First-principles data

AlAuS4Sn (I-4) was studied in SevenNet-l3i5 (machine-learned potential) (remark: without LO-TO splitting), where its ω_max(Γ) equals 408 cm⁻¹.
Within r2SCAN+rVV10, HgInPSe (R3m) is found to have an electric field gradient V_zz at Se of 8.03 ×10²¹ V/m² and an electric field gradient asymmetry η at the selenium nucleus of 0.00.
Within optB86b-vdW, antifluorite dipotassium sulfide is found to have a unit-cell parameter a of 7.353 Å. When K2S (Fm-3m) is measured, a = 7.406 Å (cubic).
BaNiO8S2 (R-3) (cell parameters taken from BaNiSe2O8) was studied in hybrid DFT (HSE06), where its onset of the high-absorption region (α ≥ 10/μm) equals 6.591 eV, its reflectance (589 nm) equals 5.561 %, its refractive index at 589 nm equals 1.617, its 589 nm extinction coefficient equals 0.000, its refractive index at 193 nm equals 1.845 and its 193 nm extinction coefficient equals 0.011.
MnNi4Pt (Cmmm) was studied in AM05 (remark: doubtful: it includes the strain energy of another functional's geometry), where its ΔH_f equals -0.10 eV atom⁻¹.
CP2Sc6Se3 (C2/m) was studied in DFT (r2SCAN), where its optical reflectivity R at 450 nm equals 35 %, its optical reflectivity R at 550 nm equals 35 %, its optical reflectivity R at 633 nm equals 30 % and its optical reflectivity R at 650 nm equals 29 %.
Within DFT (r2SCAN), AsCs2KO4 (P21/m) is found to have a ∂E_g/∂p of 188 meV/GPa, a calculated bandgap volume deformation potential α_V of -5.33 eV, a calculated rate of change of the minimum vertical gap with the natural logarithm of volume of -5.55 eV and an incompressibility K of 28.4 GPa.
Within r2SCAN with HSE06 band edges, Al substituting for Si in Ge3O8Si (P3221) (remark: further charges may be stable) is found to have an emission FWHM at 300 K for electron capture in charge state 0 of 0.73 eV.
Within DFT-PBEsol, LiZrIrSn (F-43m) is found to have a compression modulus of 152 GPa.
Within r2SCAN+rVV10, CsDyO8W2 (P2/c) (remark: 4f levels left out) is found to have a calculated bandgap of 4.22 eV.
Within hybrid DFT (HSE06), Ca2CdO3(001) (Immm) (15.0 Å slab) is found to have a surface electron affinity (EA) of 1.48 eV.
Within DFT (r2SCAN), CScSnZr(11-20) (P63mc) (8.3 Å slab) is found to have a nearest-neighbor distance averaged over all atoms of 2.405 Å, an extent of the slab's atomic coordinates along the surface normal of 6.653 Å and a min. internuclear distance of 2.119 Å.
MgNb3O8 (Cm) was studied in DFT (r2SCAN), where its cell volume per atom equals 13.3 Å³/atom.
HgIr2O6Pd (Cmmm) was studied in DFT (r2SCAN), where its cell volume per atom equals 11.8 Å³/atom.
Within DFT (r2SCAN), CaIn4Sn (Cmcm) is found to have a ΔH_f of -0.24 eV atom⁻¹.
Within DFT (r2SCAN), alpha-Cu3V2O8 (P-1) (at 600 K) is found to have a κ_lat of 2.1 W/m·K, a lattice contribution to thermal conductivity in the isotopically pure limit of 2.1 W/m·K, a lattice thermal conductivity at a grain size of 100 nm of 1.9 W/m·K, a phonon thermal diffusivity D_ph of 0.67 mm²/s, an isochoric heat capacity per unit volume of 3.17 MJ/(m³ K) and a C_v-weighted anharmonic phonon linewidth as % of frequency of 5.9.